Compound; Space group; Theory; Result
CoZr2; I4/mcm; r²SCAN; "entropy of lattice vibrations at 50 K 9.9 J/(mol K); entropy of lattice vibrations at 100 K 36.6 J/(mol K); entropy of lattice vibrations at 200 K 79.2 J/(mol K); entropy of lattice vibrations at 298 K 107.1 J/(mol K); entropy of lattice vibrations at 600 K 158.1 J/(mol K); entropy of lattice vibrations at 1000 K 196.2 J/(mol K)"
Zr6O; Pnma; r²SCAN; "hull distance 47 meV atom⁻¹; atomization energy per atom 6.11 eV atom⁻¹; total DOS at the Fermi energy 0.79 per eV per atom; unrenormalised electronic heat capacity coefficient 13.09 mJ/(mol K²); calculated density 6.52 g/cm³"
Rb2Te5; C2/m; r2SCAN+rVV10; "heat capacity at constant volume (50 K) 115.5 J/(mol K); heat capacity at constant volume (100 K) 154.7 J/(mol K); heat capacity at constant volume (200 K) 169.4 J/(mol K); heat capacity at constant volume (298 K) 172.2 J/(mol K); heat capacity at constant volume (600 K) 174.3 J/(mol K); heat capacity at constant volume (1000 K) 174.3 J/(mol K)"
Mo2PtSe2Te4; P-6m2; PBEsol+DMFT; electronic heat capacity coefficient 8.793 mJ/(mol K²)
AlPd2Mg8; C2/m; r²SCAN; "hull distance 120 meV atom⁻¹; atomization energy per atom 2.55 eV atom⁻¹; total DOS at the Fermi energy 0.33 per eV per atom; unrenormalised electronic heat capacity coefficient 8.5 mJ/(mol K²); calculated density 3.18 g/cm³"
Ni2MgGe; Cmcm; r²SCAN; "hull distance 106 meV atom⁻¹; atomization energy per atom 3.98 eV atom⁻¹; total DOS at the Fermi energy 0.32 per eV per atom; unrenormalised electronic heat capacity coefficient 3.00 mJ/(mol K²); calculated density 6.57 g/cm³"
In2Mn2O7; Fd-3m; r2SCAN+U; "heat capacity at constant volume (50 K) 29 J/(mol K); heat capacity at constant volume (100 K) 77 J/(mol K); heat capacity at constant volume (200 K) 157 J/(mol K); heat capacity at constant volume (298 K) 205 J/(mol K); heat capacity at constant volume (600 K) 253 J/(mol K); heat capacity at constant volume (1000 K) 266 J/(mol K)"
Pb2Pu; I41/amd; r²SCAN; "hull distance 19 meV atom⁻¹; atomization energy per atom 3.33 eV atom⁻¹; total DOS at the Fermi energy 1.01 per eV per atom; unrenormalised electronic heat capacity coefficient 7.11 mJ/(mol K²); calculated density 12.6 g/cm³; DFT+SOC formation energy -0.376 eV atom⁻¹"